crystal & symmetry & case & functional & remark & result \\
\hline
YSc2InO & P4/mmm & - & r2SCAN & - & mean Bader basin volume (Y) 16.5 Å³; mean Bader basin volume (Sc) 13.3 Å³; mean Bader basin volume (In) 39.0 Å³; mean Bader basin volume (O) 12.6 Å³ \\
IrSbTe & P2$_{1}$3, #198 & - & WC & - & computed widest gap near the Fermi level 0.663 eV; computed gap between filled and empty levels 0.663 eV \\
Sr2ZnSeO6 & I4/m & - & r2SCAN & - & formation energy -2.00 eV per atom \\
BaTaV2O8 & P1 & - & HSE06 & - & sizes of the largest moments within atomic spheres (V) 0.65 μB \\
LiLaNpO$_{5}$ & C2/c, #15 & - & r²SCAN+U & - & field gradient Vzz (Li) 0.099 ×10²¹ V/m²; field gradient's asymmetry (Li) 0.47; quadrupole coupling size (Li) 0.096 MHz; highest NQR line (Li) 0.050 MHz; field gradient Vzz (La) 33.5 ×10²¹ V/m²; field gradient's asymmetry (La) 0.23 \\
LaAuIn & P$\bar{6}$2m, #189 & - & r2SCAN & metallic, and in good metals electrons carry most of the heat & electronic thermal conductivity by Wiedemann Franz at 300 K 16 W/(m K); bulk over shear modulus 2.22; longitudinal sound speed 3.56 km/s; transverse sound speed 1.89 km/s; mean sound speed 2.11 km/s; Debye temperature 213 K; minimum lattice thermal conductivity 0.47 W/(m K) \\
rubidium triiodide (RbI$_{3}$) & Pnma, #62 & - & r²SCAN+rVV10 & - & highest phonon frequency 165 cm-1; highest longitudinal phonon frequency at gamma 165 cm-1; mean phonon frequency 67 cm-1; Debye temperature of the mean phonon frequency 129 K; widest phonon gap 29 cm-1; zero point energy 12.5 meV/atom \\
zinc oxide (ZnO) & - & Mo$_{Zn}$, growth conditions giving the lowest defect formation energy & r²SCAN with HSE06 band edges & further charges may be stable & formation energy with Fermi level at valence band top (charge +4) -4.42 eV; formation energy with Fermi level at valence band top (charge +2) -2.63 eV \\
NaSr$_{3}$Be$_{3}$(BO$_{3}$)$_{3}$F$_{4}$ & R3m, #160 & - & r2SCAN & - & field gradient Vzz (B) 2.77 ×10²¹ V/m²; field gradient's asymmetry (B) 0.01; quadrupole coupling size (B) 2.71 MHz; highest NQR line (B) 1.36 MHz \\
Sc$_{3}$Au$_{2}$Zn$_{4}$ & C2/m, #12 & - & r2SCAN & - & reflectance (450 nm) 48 %; reflectance (550 nm) 49 %; reflectance (633 nm) 57 %; reflectance (650 nm) 58 % \\
Rb2O2H2SeCl4 & Cmc21 & - & r2SCAN & - & electron mass (along b) 0.72 m_e; electron mass (along a) 0.77 m_e; electron mass (along c) 15 m_e \\
Eu$_{2}$Mg$_{17}$ & P6$_{3}$/mmc, #194 & Eu-151 Moessbauer spectrometry & r2SCAN & - & mean isomer shift against EuF3 -10.3 mm/s \\